formula & symmetry & system & experiment & theory & remark & result \\
\hline
CoAsS3 & C2/m & - & - & rev-vdW-DF2 & - & energy of formation -0.3 eV/atom \\
tetragonal PdHg (111)/tetragonal SnO (001) interface & - & - & - & r2SCAN+rVV10 & this method failed a lab check: work of separation & work of separation 1.29 J/m² \\
Mn3CrS6 & R-3 & at 600 K & - & r²SCAN & - & frequency below which heat is carried (50%) 61 cm-1; frequency below which heat is carried (90%) 160 cm-1 \\
YHfZn$_{17}$ & No. 160 & - & - & r²SCAN & - & electrons per atom (filled shells, Y 4d) 3.1; band centre from the Fermi level (filled shells, Y 4d) -2.30 eV; electrons per atom (filled shells, Hf 5d) 3.9; band centre from the Fermi level (filled shells, Hf 5d) -2.14 eV; electrons per atom (filled shells, Zn 3d) 10; band centre from the Fermi level (filled shells, Zn 3d) -7.96 eV \\
SrLa2P & R3m & - & - & r2SCAN+rVV10 & - & magnetisation 0.063 T; spin polarisation at Fermi level -35 % \\
GaCr$_{5}$S$_{8}$ & No. 8 & - & - & r²SCAN & - & energy above hull 65 meV/atom; cohesive energy 4.08 eV/atom; density 3.80 g/cm³ \\
bismuth(III) telluride & No. 160 & at T = 300 K & Bi2Te3 (R-3m): thermal conductivity = 2 W/(m K) (single crystal, 2.3e+19 carriers per cm³, in the basal plane, 300 K, n-type), thermal conductivity = 1.29 W/(m K) (single crystal, along c) & r2SCAN+rVV10 & - & lattice thermal conductivity (a) 2.2 W/(m K); lattice thermal conductivity (b) 2.2 W/(m K); lattice thermal conductivity (c) 0.69 W/(m K) \\
MgS/GaAs$_{0.8125}$Sb$_{0.1875}$ heterojunction grown on GaAs(110) & - & - & - & HSE06 + SOC & this method failed a lab check: barrier for electrons & electron barrier from the first layer into the second -0.498 eV \\